DFT results

We ran r2SCAN with HSE06 band edges on the point defect N_O in zinc gallate [Imma, no. 74] (8i Wyckoff site with reduced coordinates (0.24, 0.25, 1.0)) and found that its acceptor ionization energy (0/-) is 1.81 eV and its transition level ε(0/-) measured down from the CBM is 1.55 eV.

We ran r2SCAN with HSE06 band edges on the point defect S_F in cotunnite-type barium fluoride (4c site (0.47, 0.25, 0.83)) (remark: further charges may be stable) and found that its acceptor ionization energy (0/-) is 4.37 eV and its transition level ε(0/-) measured down from the CBM is 4.75 eV.

We ran r2SCAN with HSE06 band edges on Si on Ga's site in CaGa2Se4 [Fddd] (site 32h at 0.12 0.26 0.75) (remark: further charges may be stable) and found that its transition level ε(+/-) measured from the VBM is 2.50 eV and its transition level ε(+/-) measured down from the CBM is 0.53 eV.

When the point defect H_i in CuBSe2 [Pna21, no. 33] is calculated with DD-RSH-CAM, the transition level ε(+/-) measured from the VBM is 0.62 eV and the transition level ε(+/-) measured down from the CBM is 2.25 eV.

When Cr on Li's site in Li4TaNb3O12 [R3] (site 3a at 0 0 0.5) is calculated with HSE (remark: further charges may be stable), the transition level ε(5+/4+) measured from the VBM is 0.77 eV, the transition level ε(5+/4+) measured down from the CBM is 4.34 eV, the transition level ε(4+/3+) measured from the VBM is 0.92 eV, the transition level ε(4+/3+) measured down from the CBM is 4.19 eV, the transition level ε(3+/2+) measured from the VBM is 1.51 eV and the transition level ε(3+/2+) measured down from the CBM is 3.61 eV.

We ran r2SCAN with HSE06 band edges on the point defect N_S in Ga5As3S3 [Pmm2, no. 25] (2h position, fractional coordinates 0.5, 0.34, 0.27) (remark: further charges may be stable) and found that its acceptor ionization energy (0/-) is 0.05 eV and its transition level ε(0/-) measured down from the CBM is 1.66 eV.

We ran HSE on the point defect Bi_i in beta-potassium bismuth sulfide and found that its transition level ε(5+/4+) measured from the VBM is 0.12 eV, its transition level ε(5+/4+) measured down from the CBM is 2.01 eV, its transition level ε(4+/3+) measured from the VBM is 0.13 eV, its transition level ε(4+/3+) measured down from the CBM is 2.01 eV, its transition level ε(3+/+) measured from the VBM is 1.01 eV and its transition level ε(3+/+) measured down from the CBM is 1.13 eV.

When the point defect V_Al in Cu2InAlS4 [I-42m, no. 121] is calculated with HSE, the transition level ε(-/2-) measured from the VBM is 0.90 eV, the transition level ε(-/2-) measured down from the CBM is 0.86 eV, the transition level ε(2-/3-) measured from the VBM is 1.35 eV and the transition level ε(2-/3-) measured down from the CBM is 0.41 eV.

We ran r2SCAN with HSE06 band edges on the point defect In_Si in MgSi2B12 [Pnma, no. 62] (4c site (0.08, 0.25, 0.87)) (remark: further charges may be stable) and found that its acceptor ionization energy (0/-) is 1.49 eV and its transition level ε(0/-) measured down from the CBM is 1.15 eV.

We ran r2SCAN with HSE06 band edges on F on O's site in ZnSO4 [Pnma] (site 4c at 0.13 0.25 0.77) (remark: By its imaginary polar vibration the perfect crystal would distort at 0 K, and these numbers are for the undistorted form) and found that its transition level ε(+/-) measured from the VBM is 3.36 eV and its transition level ε(+/-) measured down from the CBM is 2.87 eV.

We ran HSE on Cr on Zr's site in SrZrF6 [Cmme] and found that its transition level ε(-/2-) measured from the VBM is 6.41 eV and its transition level ε(-/2-) measured down from the CBM is 2.31 eV.

When the point defect Al_Zr in Hf7ZrO16 [P-1, no. 2] is calculated with r2SCAN with HSE06 band edges, the acceptor ionization energy (0/-) is 1.13 eV and the transition level ε(0/-) measured down from the CBM is 4.45 eV.

When the point defect V_Ag in Ag2HgGeTe2S2 [C2, no. 5] is calculated with HSE, the acceptor ionization energy (0/-) is 0.04 eV and the transition level ε(0/-) measured down from the CBM is 0.82 eV.

When the point defect Te_i in ScInTe3 [Cmc21, no. 36] is calculated with r2SCAN+rVV10 with HSE06 band edges (remark: further charges may be stable), the transition level ε(+/0) measured from the VBM is 0.14 eV, the donor ionization energy (+/0) is 1.02 eV, the transition level ε(0/2-) measured from the VBM is 1.01 eV and the transition level ε(0/2-) measured down from the CBM is 0.15 eV.

When Zr on Sc's site in cubic Sc2O3 [Ia-3] is calculated with PBE0, the transition level ε(+/-) measured from the VBM is 5.60 eV.

We ran r²SCAN on the Ga_Hf–Mg_Hf complex in HZO [Pc, no. 7] (ordered alloy) (remark: the host may rearrange around Ga_Hf–Mg_Hf(+1); the host may rearrange around Ga_Hf–Mg_Hf(0)) and found that its transition level ε(+/0) measured from the VBM is -0.05 eV.